Computed values

r²SCAN gives Ba2CuGa3 (Pmm2) a Ba 5p PDOS per atom integrated over occupied states of 6.0, a mean energy of the filled barium 5p states measured from the Fermi level of -13.72 eV, a Cu 3d PDOS per atom integrated over occupied states of 9.8, a mean energy of the filled copper 3d states measured from the Fermi level of -2.83 eV, a Ga 4s PDOS per atom integrated over occupied states of 1.3 and a mean energy of the filled gallium 4s states measured from the Fermi level of -6.05 eV.
r²SCAN gives hexagonal Zr-Ni-Zn compound Zr2Ni3Zn (P6_3/mmc, No. 194) an electric field gradient V_zz at Zr of 1.23 ×10²¹ V/m², an EFG asymmetry parameter η at the Zr site of 0.00, a magnitude of the Zr quadrupole coupling constant of 5.24 MHz, a highest nuclear quadrupole resonance frequency of zirconium of 1.57 MHz, an electric field gradient V_zz at Ni of 1.25 ×10²¹ V/m² and an EFG asymmetry parameter η at the Ni site of 0.93.
r²SCAN predicts that tetragonal Ta-Be compound TaBe12 (I4/mmm, No. 139) has a G of 152 GPa, a modulus of elasticity of 335 GPa, a Poisson's ratio (μ) of 0.10, a density of 4.29 g/cc, a bulk modulus of 140 GPa and an A_U of 0.23. When TaBe12 (I4/mmm) is measured, the Young's modulus is 310 GPa (266 K) and the density is 4.18 g/cm³ (tetragonal, theoretical density).
r²SCAN gives a dilute solid solution of tantalum in D019 InNi3 (remark: it replaces In; with a chemical potential of -0.44 eV for the replaced atom) an enthalpy of dissolution of the solute from its elemental form of -1.52 eV.
r2SCAN0 predicts that orthorhombic WMnO4 (tungsten manganese oxide) (Cmcm, No. 63) (remark: not the ground state) has a maximum spin magnetic moment on a single atom of 4.610 Bohr magnetons. When WMnO4 (P2/c) is measured, the ordered moment is 4.42 μB (for Mn).
r2SCAN with spin–orbit coupling predicts that mobile holes (h⁺) in tetragonal Ba3Cu2O5S2Sc2 (I4/mmm, No. 139) has a Seebeck coefficient (1e+18 cm⁻³ doping, 300 K) of 611 uV/K, a Seebeck coefficient (1e+19 cm⁻³ doping, 300 K) of 413 uV/K, a Seebeck coefficient (1e+20 cm⁻³ doping, 300 K) of 219 uV/K and a Seebeck coefficient (1e+21 cm⁻³ doping, 300 K) of 49 uV/K.
r²SCAN gives Ba2PdAu3Zn4 (P-4m2) a Ba 5p PDOS per atom integrated over occupied states of 6.0, a mean energy of the filled barium 5p states measured from the Fermi level of -13.76 eV, a Pd 4d PDOS per atom integrated over occupied states of 9.7, a mean energy of the filled palladium 4d states measured from the Fermi level of -2.71 eV, an Au 5d PDOS per atom integrated over occupied states of 9.8 and a mean energy of the filled gold 5d states measured from the Fermi level of -4.85 eV.
r²SCAN predicts that a (11-26)-oriented surface of rhombohedral NaVSe2 (sodium vanadium selenide) (R-3m, No. 166) (Se termination above NaV) has a γ_surf of 0.51 J/m^2.